First-principles data

r2SCAN gives CaIr2GaP (space group P4/nmm) a states at Fermi level with spin-orbit coupling of 0.38 per eV per atom. r2SCAN+rVV10 gives Y6SnSe4 (space group No. 63) a states at Fermi level with spin-orbit coupling of 0.58 per eV per atom. r2SCAN gives Hf2CoSi2 (space group P4/mbm) a states at Fermi level with spin-orbit coupling of 0.10 per eV per atom and a cohesive energy with spin-orbit coupling of 5.94 eV/atom. r2SCAN predicts that TiW (space group Fd-3m) has a states at Fermi level with spin-orbit coupling of 1.33 per eV per atom and a cohesive energy with spin-orbit coupling of 6.13 eV/atom. r2SCAN predicts that WRhPd (space group No. 63) has a states at Fermi level with spin-orbit coupling of 0.60 per eV per atom. r2SCAN gives Mg3Pt2Zn4 (space group P-3m1) a states at Fermi level with spin-orbit coupling of 0.25 per eV per atom and a cohesive energy with spin-orbit coupling of 2.80 eV/atom. r2SCAN gives Hf4In3 (space group No. 191) a states at Fermi level with spin-orbit coupling of 0.29 per eV per atom. r2SCAN predicts that Ag2Au6Zn3 (space group No. 12) has a states at Fermi level with spin-orbit coupling of 0.25 per eV per atom.